Ba2Pd3P3 (Immm) (on the lattice of Ba2Pd3As3) was studied in DFT-PBEsol, where its calculated bandgap energy equals 0.00 eV.

Within r2SCAN+U, Co1 O3 Sn1 (R3c) is found to have an atomic volume of 11.3 Å3/atom.

Within DFT-r2SCAN, the (110) facet of Ru4 Sn6 Y1 (I-42m) (top layer RuSn, then 2 Sn and, on the other side, top layer YRu2Sn2, then RuSn) is found to have a mean surface energy γ of 1.31 J/m^2 and an isotropic part of the mean tensile surface stress of 0.7 N/m.

A neutral Nb-on-Ti antisite (NbTi) in Nb1 Si2 Ti2 (P4/mbm) (30-site supercell, all Δμ = 0 relative to the elemental phases) was studied in SevenNet-0 (machine-learned potential), where its E_form equals 0.25 eV.

Within DFT-HSE06, In2 Pd1 (I4/mcm) (+1.6% (100) biaxial strain, out-of-plane dimension fixed) is found to have a calculated bandgap energy of 0.00 eV.

B7 Na3 O12 (P-1) was studied in DFT-r2SCAN, where its energy separation ΔE to the next valence band equals 0.04 eV.

A missing N atom (VN) in C4H7ClN2Na2O4S (Imma) was studied in r2SCAN+rVV10 with HSE06 band edges, where its unpaired-electron count n_unp at a net charge of +1 equals 0.00, its unpaired-electron count n_unp at a net charge of 0 equals 1 and its unpaired-electron count n_unp at a net charge of -1 equals 0.00.

Mg2InSbO6 (R3) was studied in DFT-r2SCAN (remark: signs depend on the cell's orientation), where its piezoelectric charge constant (d11) equals -1.3 pC/N, its piezoelectric charge constant (d14) equals 0.8 pC/N, its piezoelectric charge constant (d15) equals 1.6 pC/N, its piezoelectric charge constant (d22) equals 0.8 pC/N, its piezoelectric charge constant (d31) equals -0.4 pC/N and its piezoelectric charge constant (d33) equals -1.2 pC/N.

a-Ge42Te58 was studied in r2SCAN+rVV10 (remark: a learned potential made the glass), where its mass density ρm equals 5.574 g/cm3, its Young's modulus E equals 28.922 GPa, its average number of nearest neighbors per atom equals 2.820, its average bond length equals 2.712 Å and its energy of formation ΔEf equals 0.054 eV atom⁻¹.

Within r2SCAN with HSE06 band edges, a F substitutional on O (FO) in Ba1 O24 P6 Zr4 (R-3) (18f (0.07, 0.22, 0.7), growth conditions giving the lowest defect formation energy) is found to have an E_form at the VBM (q = +1) of -2.82 eV, an E_form at the VBM (q = 0) of 1.82 eV and an E_form at the VBM (q = -1) of 5.58 eV.

P2 Rh4 Y1 (P4_2/mnm) was studied in DFT-r2SCAN, where its distance between the nearest rhodium and phosphorus atoms equals 2.40 Å and its distance between the nearest yttrium and phosphorus atoms equals 2.87 Å.

Cu1 Ho2 O14 S2 Te2 (P-1) was studied in DFT-r2SCAN, where its bulk modulus K equals 61 GPa.

Al13 Co4 (C2/m) was studied in DFT-r2SCAN, where its Pugh's ratio B/G equals 1.83, its P-wave velocity VP equals 7.40 km/s, its transverse sound velocity equals 4.16 km/s, its mean acoustic wave velocity equals 4.63 km/s, its ΘD equals 572 K and its κph,min equals 1.5 W/(m·K).

Within r2SCAN+rVV10, the (100) facet of Ba4 Ge1 S8 Si1 (Pmc2_1) (top layer S, then Ba2GeS2, from the bulk band edges) is found to have a CBM depth below vacuum of 3.02 eV.

Rh3P2 (P-4m2) was studied in DFT-r2SCAN, where its atomic volume equals 13.9 Å3/atom.

Within DFT-r2SCAN, Ga3 La1 Ni2 (Cmcm) is found to have an ε2^inter(3 eV) of 11 and an ε2^inter(5 eV) of 9.7.

Within EAM (force field), Ag1 Au5 (P-62m) (+1.5% [0001]/[11-20] shear strain) is found to have a lowest ω_opt(Γ) (< 0 if imaginary) of 50.81 cm⁻¹.

Ce2 Pd9 Sb3 (Cmcm) was studied in DFT-r2SCAN, where its distance between the nearest palladium and antimony atoms equals 2.61 Å and its distance between the nearest cerium and palladium atoms equals 3.07 Å.

Ir1 O6 Sc2 (P321) was studied in DFT-r2SCAN, where its site magnetic moment (max.) equals 1.14 μB, its μ0M equals 0.00 T and its energy of the lowest non-ferromagnetic order relative to the ferromagnetic state equals -54 meV per magnetic atom.

C2 Nb1 Ta2 (R-3m) was studied in DFT-r2SCAN, where its resistivity ρ at 300 K equals 15.3 uOhm cm.

Within DFT-r2SCAN, Au4 In2 La1 Mg1 (R-3m) is found to have an energy width ΔE of the hyperbolic window of 0.00 eV and an avg. Im ε_inter for λ from 800 to 2500 nm of 47.

Cu1 Ga1 Ir1 Pt1 (F-43m) was studied in DFT-r2SCAN, where its bulk modulus K equals 236 GPa.

B2 Cl3 O6 Pr3 (P6_3/m) was studied in DFT-r2SCAN (remark: 4f levels left out), where its energy above the convex hull equals 3 meV per atom and its mass per unit volume equals 5.04 g/cm3.

As1 Ni2 Pd1 (Cmcm) was studied in DFT-r2SCAN, where its ε2^inter(3 eV) equals 12 and its ε2^inter(5 eV) equals 6.4.

Al1 Ca2 Ga3 Ir4 (P-4m2) was studied in DFT-r2SCAN, where its average atomic basin volume of calcium from Bader analysis equals 13.2 Å^3, its average atomic basin volume of iridium from Bader analysis equals 26.6 Å^3, its average atomic basin volume of gallium from Bader analysis equals 13.8 Å^3 and its average atomic basin volume of aluminum from Bader analysis equals 6.9 Å^3.

C12H22O4Pb (P-1) was studied in r2SCAN+rVV10, where its elastic stiffness C44 equals 5.2 GPa, its elastic stiffness C55 equals 9.2 GPa, its elastic stiffness C66 equals 4.2 GPa, its elastic stiffness C14 equals -0.4 GPa, its elastic stiffness C15 equals -1.2 GPa and its elastic stiffness C16 equals 0.8 GPa.

Within GW (G0W0@HSE06), Ba1 K2 Mo2 O8 (R-3m) (start: HSE06) is found to have a calculated bandgap energy of 7.61 eV.

Within r2SCAN+rVV10, In1 Rb3 S3 (C2/m) is found to have a Pugh's ratio B/G of 2.62, a P-wave velocity VP of 3.14 km/s, a transverse sound velocity of 1.58 km/s, a mean acoustic wave velocity of 1.77 km/s, a ΘD of 164 K and a κph,min of 0.34 W/(m·K).

PdIrF6 (R-3) was studied in DFT-HSE06, where its calculated bandgap energy equals 1.96 eV.

Within r2SCAN+rVV10 with HSE06 band edges, a missing Se atom (VSe) in In2 S2 Se1 (P-3m1) (Δμ at the growth limit of lowest defect ΔHf) (remark: further charges may be stable; By its imaginary polar vibration the perfect crystal would distort at 0 K, and these numbers are for the undistorted form) is found to have an E_form at the VBM (q = +2) of -2.08 eV, an E_form at the VBM (q = +1) of -1.03 eV and an E_form at the VBM (q = 0) of 0.03 eV.

Within DFT-r2SCAN, Ga9 O2 S13 Tl3 (P-6) is found to have a number of electrons in occupied 6s states per Tl atom of 1.9, a band center ε_6s − E_VBM of occupied Tl states of -3.85 eV, a number of electrons in occupied 6p states per Tl atom of 0.7, a band center ε_6p − E_VBM of occupied Tl states of -2.31 eV, a number of electrons in occupied 4s states per Ga atom of 0.9 and a band center ε_4s − E_VBM of occupied Ga states of -7.30 eV.

The (100) surface of rock-salt CsF (Fm-3m) (ending in CsF over CsF) was studied in DFT-r2SCAN, where its surface energy σ equals 0.15 J/m^2.